DFT results

Calculations on Pb2AcIClF5 (C2) with r2SCAN+rVV10 yield a shear modulus of 21 GPa and a modulus of elasticity in tension of 55 GPa. Calculations on C$_{6}$H$_{6}$CuN$_{5}$ (No. 59) with r2SCAN and r2SCAN+rVV10 yield a clamped-ion dielectric permittivity ε(∞) of 2.83, an ionic contribution to the dielectric constant of 0.99, a RI of 1.68, a birefringence Δn of 0.173, a sub-gap reflectivity R of 0.065 and an electronic polarizability α$_{e}$ of 18.7 Å³ per formula unit. Calculations on FrNiCl$_{3}$ (No. 194) with r2SCAN+U+rVV10 yield a Weiss constant θ of -14 K. With r2SCAN meta-GGA, we obtain for CeGa6 (P4/nbm) an imaginary dielectric function ε$_{2}$ (interband only) at 0.5 eV of 56, an imaginary dielectric function ε$_{2}$ (interband only) at 0.75 eV of 52, an imaginary dielectric function ε$_{2}$ (interband only) at 1 eV of 45, an imaginary dielectric function ε$_{2}$ (interband only) at 1.25 eV of 39, an imaginary dielectric function ε$_{2}$ (interband only) at 1.5 eV of 34 and an imaginary dielectric function ε$_{2}$ (interband only) at 2 eV of 31.